DFT results

When the Y-Mg-Pd-Ga compound Y3Mg3Pd2Ga (P-62m) is calculated with r2SCAN, the electrons per atom (filled shells, Ga 4p) is 3.4 and the band centre from the Fermi level (filled shells, Ga 4p) is -2.17 eV.
We ran HSE06 with spin–orbit coupling on ordered SnTe0.25Se0.5S0.25 (P2/m) and found that its undoped Seebeck coefficient (third, 300 K) is -40 μV/K, its undoped Seebeck coefficient (third, 600 K) is -44 μV/K and its undoped Seebeck coefficient (third, 900 K) is -19 μV/K.
We ran r2SCAN on magnesium gold zinc phosphide (Mg3Au2Zn2P4) (P-3m1) and found that its field gradient Vzz (Zn) is -0.80 ×10²¹ V/m², its field gradient's asymmetry (Zn) is 0.00, its quadrupole coupling size (Zn) is 2.35 MHz and its highest NQR line (Zn) is 0.704 MHz.
When Dy1 I1 S1 (Pmmn) is calculated with r2SCAN+rVV10, the rms displacement at 298 K (Dy, a) is 0.094 Å, the rms displacement at 298 K (Dy, b) is 0.087 Å, the rms displacement at 298 K (Dy, c) is 0.134 Å, the rms displacement at 298 K (S, a) is 0.101 Å, the rms displacement at 298 K (S, b) is 0.080 Å and the rms displacement at 298 K (S, c) is 0.137 Å.
We ran HSE06 on Ca1 P1 S1 Y1 (R3m) and found that its computed band gap is 1.20 eV.
When potassium beryllium fluoride (K3BeF5) (I4/mcm) is calculated with HSE06, the computed band gap is 8.64 eV.
We ran r2SCAN on KLi6IrO6 (R-3m) and found that its nearest neighbours (Li–O) is 1.92 Å, its nearest neighbours (Ir–O) is 2.00 Å and its nearest neighbours (K–Li) is 2.94 Å.
When ordered In0.25Ga0.75P0.25Sb0.75 (R3m) is calculated with HSE06, the formation energy is -0.24 eV per atom.
We ran r2SCAN on the Ni-Rh-Ir-Pt compound Ni2Rh2IrPt2 (C2/m) and found that its volume is 13.6 Å³ per atom.
When B3 Ca4 Dy1 O10 (Cm) is calculated with r2SCAN, the electron Frohlich coupling is 2.90, the electron polaron binding is 185 meV, the electron polaron mass is 1.2 m_e, the hole Frohlich coupling is 6.57 and the mean longitudinal polar phonon is 61 meV.
When the Nb-Fe compound Nb8Fe (R-3) (wavelength: 633, thickness: 10) is calculated with r2SCAN+rVV10, from the optical spectrum, the plasma energy of the free electrons is 4.54 eV.
When Ge1 Li8 O6 (P6_3cm) (T = 600 K) is calculated with r2SCAN, the lattice thermal conductivity is 3.8 W/(m K), the isotopically pure lattice thermal conductivity is 3.9 W/(m K), the lattice thermal conductivity in 100 nm grains is 3.3 W/(m K), the lattice thermal diffusivity is 0.94 mm²/s, the isochoric heat capacity is 4.07 MJ/(m³ K) and the heat capacity weighted anharmonic linewidth percent of frequency is 6.1.
We ran SCAN+rVV10 on Hf4N (Pm-3m) and found that its density of states within about 0.2 eV of the Fermi level is 0.815 states/eV per atom.
When yttrium manganese indium sulfide (YMnInS3) (Pnma) is calculated with r2SCAN, the mean Bader basin volume (Y) is 14.9 Å³, the mean Bader basin volume (Mn) is 12.5 Å³, the mean Bader basin volume (In) is 25.6 Å³ and the mean Bader basin volume (S) is 27.7 Å³.
When Fm-3m CoSi2(110) on P213 CoSi(110) is calculated with r2SCAN+rVV10, the work of separation is 2.87 J/m², the shortest distance across is 2.23 Å and the contact potential is -0.0954 eV.
When Na3GaCr2O6 (C2/m) is calculated with r2SCAN+U, the distance to the next valence band of its spin is 0.01 eV.